Computed values

crystal & symmetry & theory & remark & result \\
\hline
YNiAl₂ & Cmcm & r2SCAN & - & unit cell volume (16 atoms) 283.4 Å³; volume per atom 17.71 Å³ \\
CaY₂TiO₆ & R3 & MS-PBEl & - & unit cell volume (hexagonal axes) 405.8 Å³; number of atoms in the cell 30 \\
CdZn3S3Se & Pmm2 & r2SCAN+D3(BJ) & - & volume of the unit cell 170.9 Å³; number of atoms in the cell 8 \\
K4Mg3F10 & I4/mmm & r2SCAN & - & unit cell volume (34 atoms) 458.3 Å³ \\
monoclinic tungsten dioxide & P2₁/c & HSE06 & - & unit-cell volume (12 atoms) 132.0 Å³; volume per atom 11.00 Å³ \\
SrLa₂Au₆ & P6/mmm & r2SCAN & - & conventional cell volume 221.0 Å³; number of atoms in the cell 9 \\
Zr₂TiSe₆ & P3̄1m & vdW-DF3-opt2 & - & unit cell volume 214.3 Å³; number of atoms in the cell 9 \\
Ga₂SSe₂ & Imm2 & LDA & - & cell volume V (10 atoms) 225.4 Å³; volume per atom 22.54 Å³ \\
perovskite lanthanum lutetium oxide & - & r2SCAN & - & conventional cell volume (20 atoms) 292.6 Å³ \\
Co2NiAl & P4/mmm & PBEsol & - & unit cell volume 43.87 Å³; number of formula units Z 1; volume per atom 10.97 Å³ \\
rubidium hexafluorocobaltate(III) (Rb₃CoF₆) & C2/m & r2SCAN+U & - & cell volume 364.2 Å³; number of atoms in the cell 20 \\
Cu₃VSe₂S₂ & Cmm2 & MACE-MPA-0+D3(BJ) (machine-learned potential) & - & cell volume (16 atoms) 315.3 Å³ \\
NiFe4Te4 & I4/m & r2SCAN & - & volume of the conventional unit cell 358.6 Å³; number of formula units Z 2 \\
In₃Al₂As₅ & R3m & PBEsol & - & conventional cell volume (hexagonal axes) 778.9 Å³; number of formula units Z 3; volume per atom 25.96 Å³ \\
ilmenite-type nickel titanate & - & r2SCAN+U & - & unit cell volume (hexagonal axes) 303.9 Å³; number of formula units Z 6; volume per atom 10.13 Å³ \\
AgZn₂AlSe₄ & I4̄2m & r2SCAN & - & volume of the conventional unit cell 378.6 Å³; number of formula units Z 2; volume per atom 23.66 Å³ \\
Sr2Ag & I4/mmm & vdW-DF-cx & - & volume of the conventional unit cell (6 atoms) 214.6 Å³ \\
Sn5Ge11 & Pmm2 & MACE-MPA-0 (machine-learned potential) & - & unit cell volume 427.2 Å³; number of atoms in the cell 16 \\
Al₈C₃Si₃ & C2/m & SevenNet-0 (machine-learned potential) & doubtful: it relaxed to a cell whose proportions differ from the given one's by over 8% & unit cell volume 433.1 Å³; number of atoms in the cell 28 \\
CuGaF4 & Cmmm & PBEsol & - & volume of the conventional unit cell 150.0 Å³; number of formula units Z 2; volume per atom 12.50 Å³ \\
Ba₂Ag₅BiSe₆ & C2/m & BEEF-vdW & - & unit cell volume (Z = 2) 773.8 Å³ \\
L12 TaRh3 & Pm-3m & revTPSS & - & conventional cell volume (4 atoms) 56.96 Å³ \\
BaPaUO6 & P42/mmc & r2SCAN+U & - & cell volume V (18 atoms) 324.2 Å³; volume per atom 18.01 Å³ \\
Mo4STe7 & P3m1 & BEEF-vdW & - & unit cell volume 310.0 Å³; number of formula units Z 1 \\